Computed values

Compound; Space group; System; Functional; Result
LaLu3N2Se2F2; Cm; +1% biaxial strain in the (010) plane; DFT (r2SCAN); "largest N–ligand distance in the first coordination shell 2.362 Å; out-of-plane strain normal to (010) -0.523 %"
monoclinic ordered Ga0.25Sc0.25In0.5N; Cm, No. 8; +1% biaxial strain in the (100) plane; hybrid DFT (HSE06); "largest N–ligand distance in the first coordination shell 2.411 Å; out-of-plane strain normal to (100) -0.480 %"